DFT results

formula  symmetry  theory  remark  result
CsIOF4  Pnma  r²SCAN  -  unit cell volume (28 atoms) 575.1 Å³
Cu3KI4  I222  r2SCAN+rVV10  -  unit cell volume 505.3 Å³; number of atoms in the cell 16
CoCu2S3  Pmmn  GGA-PBEsol  -  unit cell volume 209.7 Å³; number of formula units Z 2
Sn3Cd2O8  C2/m  r²SCAN  -  unit cell volume (Z = 2) 355.7 Å³
Nb4AsP3  C2  PET-OMAD-S (machine-learned potential)  -  unit cell volume (16 atoms) 255.7 Å³; volume per atom 15.98 Å³
In3BP2As2  Pmm2  LDA  -  unit cell volume (8 atoms) 176.6 Å³
MnTe  I-4m2  SevenNet-0 (machine-learned potential)  doubtful  unit cell volume 129.5 Å³; number of formula units Z 2
HfVO4  P-4m2  PET-OMat-S (machine-learned potential)  -  unit cell volume 62.94 Å³; number of atoms in the cell 6
In4Zn4Pd4IrLi3  Fm-3m  rev-vdW-DF2  -  unit cell volume (Z = 8) 2026 Å³
Al3EuSrO7  Cmm2  r²SCAN  -  unit cell volume 632.6 Å³; number of formula units Z 4; volume per atom 13.18 Å³
WTa  Pmm2  r²SCAN  -  unit cell volume (Z = 4) 137.4 Å³; volume per atom 17.17 Å³
V4CTe5  C2/m  r2SCAN+rVV10  -  unit cell volume 423.8 Å³; number of atoms in the cell 20
SnGe  Pmm2  SevenNet-l3i5 (machine-learned potential)  -  unit cell volume 233.6 Å³; number of atoms in the cell 8
BaCa4Si3  P4/mmm  SevenNet-l3i5 (machine-learned potential)  -  unit cell volume (8 atoms) 241.1 Å³; volume per atom 30.13 Å³
BaSrLaNbO6  Cm  r2SCAN+D3(BJ)-ATM  -  unit cell volume (20 atoms) 311.4 Å³
NiZnLa2O6  R-3  r2SCAN+rVV10  -  unit cell volume (hexagonal axes) 341.3 Å³; number of formula units Z 3